Calculated properties

* LaIr2SnSb in P4/nmm: DFT-r2SCAN electrons per atom (filled shells, La 5d) 2.2, band centre from the Fermi level (filled shells, La 5d) -2.64 eV, electrons per atom (filled shells, La 4f) 0.2, band centre from the Fermi level (filled shells, La 4f) -1.91 eV, electrons per atom (filled shells, Ir 5d) 8.2, band centre from the Fermi level (filled shells, Ir 5d) -2.89 eV
* InRhCa2Ba in P4/mmm: DFT-r2SCAN shear modulus 20.1 GPa, Young's modulus 51.2 GPa, Poisson ratio 0.28, density 4.50 g/cm³, hydrostatic bulk modulus 37.7 GPa, universal anisotropy index 1.4
* Ag2TlKBr6 in R3: r2SCAN+rVV10 hole mass (in the ab plane) 1.9 m_e, hole mass (along c) 1.2 m_e
* Bi2Ni2LaMg in P-3m1: SevenNet-0 (machine-learned potential) (remark: doubtful: it relaxed to a cell whose proportions differ from the given one's by over 8%) bulk modulus 65 GPa
* Li3ClF2 in Immm: DFT-r2SCAN distance to the next valence band 0.61 eV
* C4H12GaNO in P2_1/c: r2SCAN+rVV10 hole mass (along b) 49 m_e
* AuNi2CoN in P4/mmm: r2SCAN+SOC magnetic hardness parameter 3.13, bound on the energy product 49 kJ/m³, spin magnetisation 0.50 T
* UCuGa in P63/mmc: DFT-r2SCAN volume 17.6 Å³/atom